Simulation summary

At the PBE level, Pb₂TiSnO₆ (space group Fm-3m) shows a conventional cell volume (Z = 4) of 529.4 Å³.
According to r²SCANh, CsAgCl₃ (space group I4/mmm) has a conventional cell volume (20 atoms) of 571.8 Å³.
At the r²SCAN+U level, SrMnGa₂O₆ (space group C2/c) shows a conventional cell volume of 1029 Å³ and a number of formula units Z of 8.
According to PBEsol, SiGe (space group P6₃/mmc) has a conventional cell volume of 72.73 Å³ and a number of formula units Z of 2.
At the r2SCAN level, NiAg₃Al₆ (space group Pnnm) shows a conventional cell volume of 320.6 Å³ and a number of formula units Z of 2.
According to r2SCAN, Ga₂TiO₅ (space group C2/c) has a conventional cell volume (Z = 4) of 323.8 Å³.
At the r²SCAN+rVV10 level, C₁₂H₁₈O₅ (space group P-1) shows a conventional cell volume of 552.3 Å³, a number of atoms in the cell of 70 and a volume per atom of 7.890 Å³.
At the r²SCAN+rVV10 level, PtPoO₄ (space group C2/c) shows a conventional cell volume of 283.9 Å³ and a number of atoms in the cell of 24.
According to r²SCAN+rVV10, YInTe2 (space group Pmmn) has a conventional cell volume of 263.7 Å³ and a number of formula units Z of 2.
According to PET-OMat-S (machine-learned potential), NiAs-type NiTe (space group P63/mmc) has a conventional cell volume of 73.66 Å³ and a number of formula units Z of 2.
According to LDA, scheelite-type ZrSiO₄ has a conventional cell volume (24 atoms) of 228.1 Å³ and a volume per atom of 9.505 Å³.
At the r²SCAN+rVV10 level, DyIrGe2 (space group Immm) shows a conventional cell volume of 596.5 Å³, a number of formula units Z of 8 and a volume per atom of 18.64 Å³.
At the PET-OMat-S (machine-learned potential) level, chalcostibite CuSbS₂ shows a conventional cell volume of 339.4 Å³ and a number of atoms in the cell of 16.
According to vdW-DF3-opt2, HgSn (space group Pm-3m) has a conventional cell volume of 51.24 Å³ and a number of formula units Z of 1.
At the r²SCAN+rVV10 level, FeNbSe3 (space group P21/m) shows a conventional cell volume (10 atoms) of 219.6 Å³.
According to r2SCAN, Cu4P3Se4 (space group P-1) has a conventional cell volume of 442.0 Å³ and a number of atoms in the cell of 22.
At the r2SCAN level, W₂B₃ (space group Cmcm) shows a conventional cell volume of 187.4 Å³ and a number of formula units Z of 4.
According to r²SCAN+rVV10, PdPtAl₄ (space group P4/mmm) has a conventional cell volume (Z = 1) of 102.1 Å³ and a volume per atom of 17.01 Å³.
At the r2SCAN level, GeSi₂O₂ (space group P222₁) shows a conventional cell volume of 1325 Å³ and a number of atoms in the cell of 80.
At the SevenNet-0 (machine-learned potential) level, YLuV2O8 (space group I-4) shows a conventional cell volume of 285.8 Å³ and a number of formula units Z of 2.
According to SevenNet-l3i5 (machine-learned potential), Al2BiSbO8 (space group Immm) has a conventional cell volume (Z = 2) of 265.7 Å³ and a volume per atom of 11.07 Å³.
At the rev-vdW-DF2 level, SnGeSb₄S₃Te₅ (space group Pm) shows a conventional cell volume of 406.5 Å³ and a number of formula units Z of 1.
According to r2SCAN, Ga₂AlAs₃ (space group P3m1) has a conventional cell volume of 136.9 Å³ and a number of atoms in the cell of 6.
According to MACE-MPA-0 (machine-learned potential), SrNbO3 (space group R-3m) has a conventional cell volume (hexagonal axes) of 203.6 Å³ and a number of atoms in the cell of 15.